First-principles data

| Formula | Symmetry | System | Method | Remark | Result |
|---|---|---|---|---|---|
| Cd2ZnS3 | Imm2, orthorhombic | Cd vacancy | r2SCAN with HSE06 band edges | further charges may be stable | no-phonon line energy for electron trapping by the defect in charge state -1 1.18 eV; Franck–Condon shift for electron capture at charge -1 0.51 eV; avg. phonon energy (e⁻ capture at q = -1) 19 meV; lower bound on the Huang–Rhys factor S for electron capture in charge state -1 26.2; classical ΔEb for nonradiative electron capture at charge -1 0.22 eV; PL band maximum ħω_max for radiative capture of a CBM electron in charge state -1 0.67 eV |
| ordered AgIn0.5Al0.5O2 | P-3m1, trigonal | In vacancy | r2SCAN with HSE06 band edges | further charges may be stable | no-phonon line energy for electron trapping by the defect in charge state -2 0.82 eV |
| Al2CS | I-42d, tetragonal | C vacancy | r2SCAN with HSE06 band edges | further charges may be stable | no-phonon line energy for hole trapping by the defect in charge state +1 1.64 eV; dFC (hole capture, initial charge state +1) 0.61 eV; average phonon energy for hole capture in charge state +1 41 meV; Huang–Rhys factor S (lower bound, hole capture, q = +1) 15.0; classical activation barrier to radiationless hole capture at a centre of charge +1 0.43 eV; Eem (radiative h⁺ capture, initial charge +1) 1.03 eV |
| Y3Au3Bi4 | I-43d, cubic | antisite Y on the Au sublattice | r2SCAN+rVV10 with HSE06 band edges | - | no-phonon line energy for electron trapping by the defect in charge state +2 0.39 eV; Franck–Condon shift for electron capture at charge +2 0.10 eV; avg. phonon energy (e⁻ capture at q = +2) 11 meV; lower bound on the Huang–Rhys factor S for electron capture in charge state +2 9.2; classical ΔEb for nonradiative electron capture at charge +2 0.21 eV; PL band maximum ħω_max for radiative capture of a CBM electron in charge state +2 0.29 eV |
| uranyl chloride (UO2Cl2) | Pnma, orthorhombic | interstitial Cl | r2SCAN with HSE06 band edges | further charges may be stable | no-phonon line energy for hole trapping by the defect in charge state -1 1.88 eV |
| Mg2B24C | P-4n2, tetragonal | B vacancy, Wyckoff site 8i, x = 0.08, y = 0.33, z = 0.6 | r2SCAN with HSE06 band edges | - | no-phonon line energy for hole trapping by the defect in charge state -2 1.94 eV; dFC (hole capture, initial charge state -2) 0.29 eV; average phonon energy for hole capture in charge state -2 80 meV; Eem (radiative h⁺ capture, initial charge -2) 1.65 eV |
| cubic magnesium nitride | - | interstitial N | r2SCAN with HSE06 band edges | further charges may be stable | no-phonon line energy for hole trapping by the defect in charge state 0 1.83 eV; dFC (hole capture, initial charge state 0) 0.76 eV; average phonon energy for hole capture in charge state 0 86 meV; Huang–Rhys factor S (lower bound, hole capture, q = 0) 8.8; classical activation barrier to radiationless hole capture at a centre of charge 0 0.37 eV; Eem (radiative h⁺ capture, initial charge 0) 1.07 eV |
| La3InO6 | Cmc21, orthorhombic | O vacancy, 8b site (0.16, 0.01, 0.27) | r2SCAN with HSE06 band edges | further charges may be stable | no-phonon line energy for hole trapping by the defect in charge state +1 3.45 eV; dFC (hole capture, initial charge state +1) 0.84 eV; average phonon energy for hole capture in charge state +1 41 meV; Huang–Rhys factor S (lower bound, hole capture, q = +1) 20.2; classical activation barrier to radiationless hole capture at a centre of charge +1 2.03 eV; Eem (radiative h⁺ capture, initial charge +1) 2.61 eV |